DFT results

cubic Sr6SnO8 (space group Fm-3m), La at the Sr position (La(Sr)) by HSE06 (remark: further charges may be stable) -> charge-state transition level (+1/0) referenced to the VBM 3.93 eV, charge-state transition level (+1/0) under the CBM 0.04 eV
monoclinic Hg2P2Se6 (space group C2/c), F at the Se position (F(Se)), on the 8f position with (x, y, z) = (0.21, 0.11, 0.16) by r²SCAN+rVV10 with HSE06 band edges -> charge-state transition level (+1/−1) referenced to the VBM 1.38 eV, charge-state transition level (+1/−1) under the CBM 0.52 eV
orthorhombic potassium metatitanate (space group Cmcm), Cl at the O position (Cl(O)), crystallographic site 4c, frac. coords. [0, 0.84, 0.25] by r²SCAN with HSE06 band edges -> charge-state transition level (+1/0) referenced to the VBM 3.79 eV, charge-state transition level (+1/0) under the CBM 1.40 eV, charge-state transition level (0/−1) referenced to the VBM 5.11 eV, charge-state transition level (0/−1) under the CBM 0.08 eV
tetragonal silver gallium disulfide, Ga on the Ag site (Ga(Ag)) by r²SCAN with HSE06 band edges (remark: further charges may be stable) -> charge-state transition level (+2/+1) referenced to the VBM 1.35 eV, charge-state transition level (+2/+1) under the CBM 0.89 eV, charge-state transition level (+1/0) referenced to the VBM 1.42 eV, charge-state transition level (+1/0) under the CBM 0.83 eV
CuAu-ordered Ga0.5Al0.5N, N vacancy (V(N)) by r²SCAN with HSE06 band edges -> charge-state transition level (+3/+2) referenced to the VBM 0.43 eV, charge-state transition level (+3/+2) under the CBM 3.74 eV, charge-state transition level (+2/+1) referenced to the VBM 0.63 eV, charge-state transition level (+2/+1) under the CBM 3.54 eV, charge-state transition level (+1/0) referenced to the VBM 3.50 eV, charge-state transition level (+1/0) under the CBM 0.67 eV
ordered Hf0.5Zr0.5O2 (space group Pc), W–H defect pair (W(Hf)–H(i)), alloy with ordered site occupancy by HSE06 (remark: some electrons of W_Hf–H_i(-3) may be the host's own) -> charge-state transition level (−2/−3) referenced to the VBM 4.91 eV, charge-state transition level (−2/−3) under the CBM 0.68 eV
tetragonal ditin(II) oxide sulfate (space group P-42_1c), O self-interstitial (O(i)) by r²SCAN with HSE06 band edges -> charge-state transition level (0/−2) referenced to the VBM 2.37 eV, charge-state transition level (0/−2) under the CBM 2.23 eV
monoclinic TeSe5 (space group C2), Te vacancy (V(Te)) by HSE06 (remark: From another starting structure this defect rearranged the whole cell, so a lower form exists, its energies are upper limits, and its levels may be wrong) -> charge-state transition level (−1/−2) referenced to the VBM 0.70 eV, charge-state transition level (−1/−2) under the CBM 0.68 eV